beryllium-doped c-GaN with a doping level of 10^15 cm⁻³, grown in 10^0 bar of hydrogen at 1000 °C (anion share 1) and post-annealed at 1000 °C; VASP (PBEsol with hybrid band edges) (remark: hydrogen from H2 or its compound with the anion, whichever gives it the lower chemical potential); EA − EV: 0.127 eV
Si:B ([B] = 10^19.82 cm⁻³) grown at 1200 °C; HSE (25% exact exchange in Si, 33% in Ge); EA − EV: 0.0283 eV
AlSb with 10% GaSb, doped with 10^19.33 cm⁻³ Ge, grown at 700 °C with anion share 0 and 10^−3 bar of hydrogen, annealed at 350 °C; VASP (PBEsol with hybrid band edges); EA − EV: 0.0290 eV; solid solubility as log10(atoms/cm³): 19.76
SnS:Na ([Na] = 10^18.75 cm⁻³, growth temperature 480 °C, anion share 1); HSE (33% exact exchange); EA − EV: 0.00140 eV
CuBr–CuI mixed crystal with 35% CuI and Li impurities at a density of 10^17.9 cm⁻³ (growth conditions: 230 °C, anion share 1); HSE (33% exact exchange) with PBEsol spin-orbit and vibrational edge shifts; EA − EV: 0.207 eV
CuInSe2, doped with 10^20.3 cm⁻³ Zn, grown at 950 °C with anion share 0.8 and copper share 1; HSE with 33% exact exchange; EA − EV: 0.0386 eV; solid solubility as log10(atoms/cm³): 21.15; supersaturation in energy terms: -0.218 eV
GaAs, doped with 10^20.6 cm⁻³ Be, grown at 900 °C with anion share 0.65; HSE (33% exact exchange) with PBEsol spin-orbit shift; EA − EV: 0.0205 eV